Computed values

When C5H7CdCl2N3O3 (P-1) is calculated with r2SCAN+rVV10, the modulus of elasticity in shear is 7.5 GPa, the elastic modulus (E) is 19.9 GPa, the Poisson ratio is 0.33, the density ρ is 2.39 g cm⁻³, the inverse volume compressibility is 17.2 GPa and the universal anisotropic index is 3.3.

We ran r2SCAN on NiZr3Sc3Te2 (P-62m) and found that its modulus of elasticity in shear is 62.2 GPa, its elastic modulus (E) is 155 GPa, its Poisson ratio is 0.24, its density ρ is 6.32 g cm⁻³, its inverse volume compressibility is 101 GPa and its universal anisotropic index is 0.18.

When Al3CoO6 (R3) is calculated with r2SCAN+U+rVV10, the modulus of elasticity in shear is 166 GPa and the elastic modulus (E) is 412 GPa.

We ran r2SCAN+rVV10 on Rb2CdGeTe4 (I-42m) and found that its modulus of elasticity in shear is 12 GPa and its elastic modulus (E) is 29 GPa.

When β-GeS2 is calculated with r2SCAN+rVV10, the modulus of elasticity in shear is 11 GPa and the elastic modulus (E) is 27 GPa. Experiment gives GeS2 (amorphous) a shear modulus of 6.06 GPa (glass, listed for glass transition range) and a Young's modulus of 20 GPa.

When Pt3Y2Ca2 (R-3m) is calculated with r2SCAN, the modulus of elasticity in shear is 31.6 GPa, the elastic modulus (E) is 82.6 GPa, the Poisson ratio is 0.31, the density ρ is 8.45 g cm⁻³, the inverse volume compressibility is 70.6 GPa and the universal anisotropic index is 0.48.

When AlIr2Ca2 (C2/c) is calculated with r2SCAN, the modulus of elasticity in shear is 38.1 GPa, the elastic modulus (E) is 100 GPa, the Poisson ratio is 0.32, the density ρ is 7.83 g cm⁻³, the inverse volume compressibility is 90.1 GPa and the universal anisotropic index is 0.32.

When C4H9NO4S (Pc) is calculated with r2SCAN+rVV10, the modulus of elasticity in shear is 9.2 GPa, the elastic modulus (E) is 23.4 GPa, the Poisson ratio is 0.27, the density ρ is 1.59 g cm⁻³, the inverse volume compressibility is 15.2 GPa and the universal anisotropic index is 2.0.

When huntite-type GdFe3B4O12 is calculated with r2SCAN+U, the modulus of elasticity in shear is 58.9 GPa, the elastic modulus (E) is 159 GPa, the Poisson ratio is 0.35, the density ρ is 4.62 g cm⁻³, the inverse volume compressibility is 172 GPa and the universal anisotropic index is 1.7.

We ran r2SCAN on HfTi5C6 (C2/m) and found that its modulus of elasticity in shear is 188 GPa, its elastic modulus (E) is 454 GPa, its Poisson ratio is 0.21, its density ρ is 6.42 g cm⁻³, its inverse volume compressibility is 257 GPa and its universal anisotropic index is 0.00.

We ran r2SCAN on PdPt2Si (Cmcm) and found that its modulus of elasticity in shear is 41 GPa and its elastic modulus (E) is 117 GPa.

When YOS (Cmce) is calculated with r2SCAN, the modulus of elasticity in shear is 54.0 GPa, the elastic modulus (E) is 139 GPa, the Poisson ratio is 0.29, the density ρ is 4.57 g cm⁻³, the inverse volume compressibility is 108 GPa and the universal anisotropic index is 1.0.